DFT (PBEsol) predicts that MoBaF₅ [C2/c, No. 15] has a total magnetic moment of 0.00 μB/formula unit.
PBEsol+SOC predicts that Ru₂TbB₂ [I4/mmm, No. 139] (remark: another spin order may be lower) has a total magnetic moment of 6.03 μB/formula unit.
r2SCAN+rVV10 gives C14H26NiO6 [P-1] a total magnetic moment of 2.00 μB/formula unit.
r2SCAN+rVV10 gives TaErHoB₆ [P-6m2, No. 187] (remark: 4f moments left out) a total magnetic moment of 0.00 μB/formula unit.
r2SCAN+D4 gives CuGa2F7 [C2/c] a total magnetic moment of 0.00 μB/formula unit.
DD-r2SCANH gives SnMnTl₂Br₆ [R-3, No. 148] (remark: another spin order may be lower) a total magnetic moment of 5.0 μB/formula unit.
DFT (r2SCAN) predicts that LiCuNiF4 [Imma] (remark: another spin order may be lower) has a total magnetic moment of 2.00 μB/formula unit.
r2SCAN+U predicts that ScMnMgO₄ [P4₃, No. 78] (remark: the magnetic order is undecided) has a total magnetic moment of 1.50 μB/formula unit.
DFT (r2SCAN) gives Ce₃PS₂ [Immm, No. 71] a total magnetic moment of 0.00 μB/formula unit.
DFT (r2SCAN) gives Cu2CrSiSe4 [Fmm2] (remark: another spin order may be lower) a total magnetic moment of 4.0 μB/formula unit.
DFT (r2SCAN) predicts that Tl₄Cs₉O₃ [I23, No. 197] has a total magnetic moment of 1.00 μB/formula unit.
DFT (PBE) predicts that NaCl-type silver(I) fluoride has a total magnetic moment of 0.00 μB/formula unit.
PBEsol+SOC predicts that Ir₂Fe₃Cr₃N₂ [Fmmm, No. 69] (remark: doubtful; another spin order may be lower) has a total magnetic moment of 2.79 μB/formula unit.
DFT (r2SCAN) predicts that La3YSe6 [R-3] has a total magnetic moment of 0.00 μB/formula unit.
r2SCAN+rVV10 predicts that Na2TcI6 [R-3] has a total magnetic moment of 0.00 μB/formula unit.
DFT (r2SCAN) gives PtSnS [P213] a total magnetic moment of 0.00 μB/formula unit.
DFT (r2SCAN) gives Pd2Ga3 [P-3m1] a total magnetic moment of 0.00 μB/formula unit.
AM05 gives hauerite (manganese disulfide) [Pa-3, No. 205] a total magnetic moment of 1.00 μB/formula unit.
DFT (PBEsol) gives Be₄Hf₃ScGe₄ [P-6m2, No. 187] a total magnetic moment of 0.00 μB/formula unit.
DFT (r2SCAN) gives In₂Mo₂HfC₂ [P6₃/mmc, No. 194] (remark: the magnetic order is undecided) a total magnetic moment of 0.23 μB/formula unit.
DFT (r2SCAN) predicts that Ti2Ga3 [P4/m] has a total magnetic moment of 0.00 μB/formula unit.
MGGAC gives Fr2MnI2Cl4 [I4/mmm] (remark: another spin order may be lower) a total magnetic moment of 3.00 μB/formula unit.
DFT (r2SCAN) gives Heusler Ni2MnSn [Fm-3m] a total magnetic moment of 4.4 μB/formula unit.
LDA+U+SOC predicts that holmium dodecaboride (HoB₁₂) [Fm-3m, No. 225] (remark: other calculations of this phase find no net moment) has a total magnetic moment of 3.80 μB/formula unit.